C8H20N6S2 [Cc]
functional: r2SCAN+rVV10
mean atoms-in-molecules (AIM) basin volume for C: 7.4 Å3
mean atoms-in-molecules (AIM) basin volume for H: 5.2 Å3
mean atoms-in-molecules (AIM) basin volume for N: 15.0 Å3
mean atoms-in-molecules (AIM) basin volume for S: 30.1 Å3

Pd2GaTe3 [P-3m1]
functional: r2SCAN+rVV10
mean atoms-in-molecules (AIM) basin volume for Pd: 19.1 Å3
mean atoms-in-molecules (AIM) basin volume for Ga: 19.3 Å3
mean atoms-in-molecules (AIM) basin volume for Te: 28.0 Å3